Simulation summary

Q: What does HSE give for RbCl₃ [P1̄]?
A: The calculated widest gap near the Fermi level is 3.971 eV and the calculated gap between filled and empty levels is 3.971 eV.

Q: What does r2SCAN+rVV10 give for CsIrP [P4/nmm]?
A: The interband ε2 (0.5 eV) is 13, the interband ε2 (0.75 eV) is 6.6, the interband ε2 (1 eV) is 5.8, the interband ε2 (1.25 eV) is 5.7, the interband ε2 (1.5 eV) is 5.8 and the interband ε2 (2 eV) is 4.7.

Q: What does r²SCAN give for a neutral Mg monovacancy (VMg) in MgIrZn [Imma] (Mg-rich)?
A: The formation energy is 2.37 eV.

Q: What does r2SCAN+U give for LaMnO₄ [P2₁/c]?
A: The gap slope with pressure is -4.4 meV/GPa, the calculated gap slope with log volume is 0.46 eV, the calculated least direct gap slope with log volume is 0.43 eV, the log moment slope with log volume is 0.14 and the hydrostatic bulk modulus is 103 GPa.